First-principles data

[PET-OMAD-S (machine-learned potential)] Ta2RuN3 [P-62m]: unit cell volume = 65.20 Å³, number of atoms in the cell = 6
[DFT (r2SCAN)] AgSbO3 [Fd-3m]: volume of the unit cell = 1091 Å³, number of atoms in the cell = 80, volume per atom = 13.64 Å³
[B3LYP] Ba2GdInSe5 [Cmc21, no. 36]: conventional cell volume = 1169 Å³, number of atoms in the cell = 36, volume per atom = 32.47 Å³
[PET-OMat-S (machine-learned potential)] K5AgSe3 [P-62m]: cell volume V = 340.1 Å³, number of formula units Z = 1
[r2SCAN+rVV10] Na3GdBr6 [P21/c]: conventional cell volume = 578.8 Å³, number of atoms in the cell = 20
[PET-OMat-S (machine-learned potential)] BiCa2O6Ru [C2/m, no. 12]: cell volume = 276.0 Å³, number of atoms in the cell = 20
[LC-ωPBE] Al2BiSb [P-4m2, no. 115]: unit cell volume = 116.6 Å³, number of formula units Z = 1
[PET-OMat-S (machine-learned potential)] Ba5CaAs6 [Amm2]: volume of the conventional unit cell (24 atoms) = 846.6 Å³, volume per atom = 35.28 Å³
[PBE+D3(BJ)] MnS2 [P-1, no. 2]: conventional cell volume (Z = 4) = 186.7 Å³
[DFT (r2SCAN)] B2F3Gd3O6 [C2/c, no. 15]: unit cell volume (Z = 4) = 647.9 Å³, volume per atom = 11.57 Å³
[DFT (r2SCAN)] HfPd2Zn [Fm-3m, no. 225]: unit cell volume (16 atoms) = 256.2 Å³
[r2SCAN+rVV10] As2HgLiO6 [R-3, no. 148]: cell volume (hexagonal axes, Z = 6) = 747.6 Å³